First-principles data

hexagonal NaCaSb [#189] by r2SCAN => relative energy of the half-Heusler form 3 meV per atom